DFT results

Tl₃CoCl₅ (space group I4/mcm); r²SCAN+U+rVV10; B/G ratio: 2.27; speed of longitudinal sound waves: 2.59 km/s; shear sound velocity: 1.37 km/s; mean sound velocity v_m: 1.53 km/s; Debye temp.: 151 K; minimum lattice contribution to the thermal conductivity: 0.33 W m⁻¹ K⁻¹
Ag₂AuTe₅ (space group C2/m); r²SCAN+rVV10 (remark: metallic, and in good metals electrons carry most of the heat); B/G ratio: 2.98; speed of longitudinal sound waves: 3.30 km/s; shear sound velocity: 1.59 km/s; mean sound velocity v_m: 1.78 km/s; Debye temp.: 178 K; minimum lattice contribution to the thermal conductivity: 0.41 W m⁻¹ K⁻¹
L12 Ni₃Al; r²SCAN (remark: metallic, and in good metals electrons carry most of the heat); B/G ratio: 1.99; speed of longitudinal sound waves: 6.63 km/s; shear sound velocity: 3.64 km/s; mean sound velocity v_m: 4.05 km/s; Debye temp.: 543 K; minimum lattice contribution to the thermal conductivity: 1.6 W m⁻¹ K⁻¹ [measured: Debye temperature = 360 K (X-ray diffraction)]
Sn₄Se₃S₂ (space group C2/m); r²SCAN+rVV10 (remark: metallic, and in good metals electrons carry most of the heat); B/G ratio: 2.93; speed of longitudinal sound waves: 3.30 km/s; shear sound velocity: 1.60 km/s; mean sound velocity v_m: 1.80 km/s; Debye temp.: 180 K; minimum lattice contribution to the thermal conductivity: 0.41 W m⁻¹ K⁻¹
LaPtCrO₆ (space group P-31c); r²SCAN; B/G ratio: 3.22; speed of longitudinal sound waves: 5.57 km/s; shear sound velocity: 2.61 km/s; mean sound velocity v_m: 2.94 km/s; Debye temp.: 373 K; minimum lattice contribution to the thermal conductivity: 1.1 W m⁻¹ K⁻¹
Ca2Pt2P (space group C2/c); r²SCAN (remark: metallic, and in good metals electrons carry most of the heat); B/G ratio: 2.61; speed of longitudinal sound waves: 3.97 km/s; shear sound velocity: 2.00 km/s; mean sound velocity v_m: 2.24 km/s; Debye temp.: 246 K; minimum lattice contribution to the thermal conductivity: 0.60 W m⁻¹ K⁻¹
Ti₂FePt₉ (space group P4/mmm); r²SCAN (remark: metallic, and in good metals electrons carry most of the heat); B/G ratio: 2.30; speed of longitudinal sound waves: 4.77 km/s; shear sound velocity: 2.50 km/s; mean sound velocity v_m: 2.80 km/s; Debye temp.: 338 K; minimum lattice contribution to the thermal conductivity: 0.90 W m⁻¹ K⁻¹
C₁₀H₇N₃O₅Zn (space group Cc); r²SCAN+rVV10; B/G ratio: 2.22; speed of longitudinal sound waves: 4.95 km/s; shear sound velocity: 2.62 km/s; mean sound velocity v_m: 2.93 km/s; Debye temp.: 413 K; minimum lattice contribution to the thermal conductivity: 1.3 W m⁻¹ K⁻¹
Ca₄PdPt₂ (space group R-3m); r²SCAN (remark: metallic, and in good metals electrons carry most of the heat); B/G ratio: 2.19; speed of longitudinal sound waves: 3.74 km/s; shear sound velocity: 1.99 km/s; mean sound velocity v_m: 2.23 km/s; Debye temp.: 230 K; minimum lattice contribution to the thermal conductivity: 0.52 W m⁻¹ K⁻¹
YScW₂N₆ (space group C2/c); r²SCAN; B/G ratio: 2.36; speed of longitudinal sound waves: 5.49 km/s; shear sound velocity: 2.86 km/s; mean sound velocity v_m: 3.20 km/s; Debye temp.: 386 K; minimum lattice contribution to the thermal conductivity: 1.0 W m⁻¹ K⁻¹
In3Sb5O12 (space group I-43m); r²SCAN; B/G ratio: 2.23; speed of longitudinal sound waves: 4.47 km/s; shear sound velocity: 2.37 km/s; mean sound velocity v_m: 2.65 km/s; Debye temp.: 321 K; minimum lattice contribution to the thermal conductivity: 0.85 W m⁻¹ K⁻¹
ZrS₂ (space group R-3m); r²SCAN+rVV10; B/G ratio: 1.73; speed of longitudinal sound waves: 4.19 km/s; shear sound velocity: 2.40 km/s; mean sound velocity v_m: 2.66 km/s; Debye temp.: 278 K; minimum lattice contribution to the thermal conductivity: 0.62 W m⁻¹ K⁻¹
Pd₄Pt₂B (space group Fddd); r²SCAN (remark: metallic, and in good metals electrons carry most of the heat); B/G ratio: 5.25; speed of longitudinal sound waves: 4.20 km/s; shear sound velocity: 1.64 km/s; mean sound velocity v_m: 1.85 km/s; Debye temp.: 228 K; minimum lattice contribution to the thermal conductivity: 0.71 W m⁻¹ K⁻¹
SnAs₂ (space group Pa-3); r²SCAN+rVV10 (remark: metallic, and in good metals electrons carry most of the heat); B/G ratio: 2.54; speed of longitudinal sound waves: 4.01 km/s; shear sound velocity: 2.03 km/s; mean sound velocity v_m: 2.28 km/s; Debye temp.: 236 K; minimum lattice contribution to the thermal conductivity: 0.54 W m⁻¹ K⁻¹
MnFe₃Sn₂(PO₄)₆ (space group R3); r²SCAN+U; B/G ratio: 2.66; speed of longitudinal sound waves: 7.26 km/s; shear sound velocity: 3.63 km/s; mean sound velocity v_m: 4.07 km/s; Debye temp.: 525 K; minimum lattice contribution to the thermal conductivity: 1.5 W m⁻¹ K⁻¹
YFeAl₃ (space group Pnma); r²SCAN (remark: metallic, and in good metals electrons carry most of the heat); B/G ratio: 1.41; speed of longitudinal sound waves: 6.39 km/s; shear sound velocity: 3.86 km/s; mean sound velocity v_m: 4.27 km/s; Debye temp.: 485 K; minimum lattice contribution to the thermal conductivity: 1.1 W m⁻¹ K⁻¹
NbSe₂Br₂ (space group C2/m); r²SCAN+rVV10; B/G ratio: 1.71; speed of longitudinal sound waves: 3.03 km/s; shear sound velocity: 1.74 km/s; mean sound velocity v_m: 1.93 km/s; Debye temp.: 195 K; minimum lattice contribution to the thermal conductivity: 0.42 W m⁻¹ K⁻¹
Ba2Rh5B4 (space group Fmmm); r²SCAN (remark: metallic, and in good metals electrons carry most of the heat); B/G ratio: 1.93; speed of longitudinal sound waves: 5.48 km/s; shear sound velocity: 3.03 km/s; mean sound velocity v_m: 3.38 km/s; Debye temp.: 407 K; minimum lattice contribution to the thermal conductivity: 1.1 W m⁻¹ K⁻¹
Sr₂Zn₃AlGe₄ (space group P-4m2); r²SCAN (remark: metallic, and in good metals electrons carry most of the heat); B/G ratio: 1.80; speed of longitudinal sound waves: 4.48 km/s; shear sound velocity: 2.53 km/s; mean sound velocity v_m: 2.82 km/s; Debye temp.: 306 K; minimum lattice contribution to the thermal conductivity: 0.71 W m⁻¹ K⁻¹
C9H8BrNO2 (space group P-1); r²SCAN+rVV10; B/G ratio: 2.72; speed of longitudinal sound waves: 3.38 km/s; shear sound velocity: 1.68 km/s; mean sound velocity v_m: 1.88 km/s; Debye temp.: 260 K; minimum lattice contribution to the thermal conductivity: 0.80 W m⁻¹ K⁻¹
Ca4GeSe5 (space group I4); r²SCAN+rVV10; B/G ratio: 1.52; speed of longitudinal sound waves: 4.86 km/s; shear sound velocity: 2.88 km/s; mean sound velocity v_m: 3.19 km/s; Debye temp.: 323 K; minimum lattice contribution to the thermal conductivity: 0.68 W m⁻¹ K⁻¹
Ta₂NiPt (space group P4mm); r²SCAN (remark: metallic, and in good metals electrons carry most of the heat); B/G ratio: 2.58; speed of longitudinal sound waves: 4.69 km/s; shear sound velocity: 2.37 km/s; mean sound velocity v_m: 2.66 km/s; Debye temp.: 317 K; minimum lattice contribution to the thermal conductivity: 0.84 W m⁻¹ K⁻¹
NiPtTe4 (space group P2/m); r²SCAN+rVV10 (remark: metallic, and in good metals electrons carry most of the heat); B/G ratio: 1.76; speed of longitudinal sound waves: 3.33 km/s; shear sound velocity: 1.90 km/s; mean sound velocity v_m: 2.11 km/s; Debye temp.: 218 K; minimum lattice contribution to the thermal conductivity: 0.48 W m⁻¹ K⁻¹
ZnCoIrO₆ (space group P-31c); r²SCAN+U; B/G ratio: 2.31; speed of longitudinal sound waves: 5.74 km/s; shear sound velocity: 3.01 km/s; mean sound velocity v_m: 3.37 km/s; Debye temp.: 463 K; minimum lattice contribution to the thermal conductivity: 1.4 W m⁻¹ K⁻¹
SrPtAuAl₅ (space group Imm2); r²SCAN (remark: metallic, and in good metals electrons carry most of the heat); B/G ratio: 1.62; speed of longitudinal sound waves: 4.97 km/s; shear sound velocity: 2.89 km/s; mean sound velocity v_m: 3.21 km/s; Debye temp.: 356 K; minimum lattice contribution to the thermal conductivity: 0.83 W m⁻¹ K⁻¹
TiPtZnAl (space group F-43m); r²SCAN (remark: metallic, and in good metals electrons carry most of the heat); B/G ratio: 3.99; speed of longitudinal sound waves: 4.83 km/s; shear sound velocity: 2.09 km/s; mean sound velocity v_m: 2.37 km/s; Debye temp.: 286 K; minimum lattice contribution to the thermal conductivity: 0.83 W m⁻¹ K⁻¹
Li₆Sr₃Nb₂O₁₁ (space group Pmma); r²SCAN; B/G ratio: 1.75; speed of longitudinal sound waves: 6.42 km/s; shear sound velocity: 3.65 km/s; mean sound velocity v_m: 4.06 km/s; Debye temp.: 534 K; minimum lattice contribution to the thermal conductivity: 1.5 W m⁻¹ K⁻¹
Pd2Sc2O7 (space group Fd-3m); r²SCAN; B/G ratio: 1.93; speed of longitudinal sound waves: 7.93 km/s; shear sound velocity: 4.39 km/s; mean sound velocity v_m: 4.89 km/s; Debye temp.: 660 K; minimum lattice contribution to the thermal conductivity: 1.9 W m⁻¹ K⁻¹
EuBrCl (space group Pnma); r²SCAN+rVV10; B/G ratio: 2.11; speed of longitudinal sound waves: 3.53 km/s; shear sound velocity: 1.90 km/s; mean sound velocity v_m: 2.13 km/s; Debye temp.: 213 K; minimum lattice contribution to the thermal conductivity: 0.46 W m⁻¹ K⁻¹
stannite-type Cu₂ZnSiSe₄; r²SCAN; B/G ratio: 2.29; speed of longitudinal sound waves: 4.65 km/s; shear sound velocity: 2.44 km/s; mean sound velocity v_m: 2.73 km/s; Debye temp.: 294 K; minimum lattice contribution to the thermal conductivity: 0.69 W m⁻¹ K⁻¹
VW₅Ir₆ (space group Immm); r²SCAN (remark: metallic, and in good metals electrons carry most of the heat); B/G ratio: 1.80; speed of longitudinal sound waves: 5.51 km/s; shear sound velocity: 3.12 km/s; mean sound velocity v_m: 3.47 km/s; Debye temp.: 421 K; minimum lattice contribution to the thermal conductivity: 1.1 W m⁻¹ K⁻¹
Y5Pd4Ag (space group P4/mmm); r²SCAN (remark: metallic, and in good metals electrons carry most of the heat); B/G ratio: 2.90; speed of longitudinal sound waves: 4.22 km/s; shear sound velocity: 2.05 km/s; mean sound velocity v_m: 2.31 km/s; Debye temp.: 246 K; minimum lattice contribution to the thermal conductivity: 0.59 W m⁻¹ K⁻¹